First-principles data

We ran r²SCAN on AlAuCa2 (P21/m, No. 11) and found that its states at the Fermi level is 0.66 per eV per atom.
When Ba4Bi3FeO12 (Im-3m) is calculated with r2SCAN+U, the magnetisation is 0.16 T and the spin polarisation at Fermi level is -23 %.
When IrLaY2 (Pnma, No. 62) is calculated with r²SCAN, the formation energy is -0.57 eV/atom.
We ran r2SCAN+SOC on CMo2N2Ta (11-20) (P-6m2, No. 187) (7.2 Å thick layer) and found that its work function is 4.53 eV.